DFT results

| Formula | Space group | Theory | Result |
|---|---|---|---|
| Ti2Ge | I4/mmm | r2SCAN meta-GGA | unit cell volume (Z = 4) 195.4 Å³; volume per atom 16.28 Å³ |
| HgZnS2 | Pmc21 | vdW-DF-C09 | cell volume V (8 atoms) 180.5 Å³ |
| MgCdS2 | P4/mmm | r2SCAN meta-GGA | conventional cell volume 76.56 Å³; number of formula units Z 1 |
| wolframite-type gallium tantalate | - | PET-OMAD-S (machine-learned potential) | unit cell volume 127.4 Å³; number of atoms in the cell 12; volume per atom 10.62 Å³ |
| Sc2Rh4ZnGe | R-3m | PET-OMat-S (machine-learned potential) | volume of the unit cell (hexagonal axes) 363.4 Å³; number of formula units Z 3 |
| NaRhGeO4 | Pmc2_1 | r2SCAN meta-GGA | cell volume V (Z = 4) 282.2 Å³ |
| VZrPtS6 | P3m1 | rev-vdW-DF2 | cell volume (9 atoms) 174.2 Å³ |
| FeNbO4 | Pnc2 | r²SCAN+rVV10 | unit cell volume (Z = 2) 129.6 Å³ |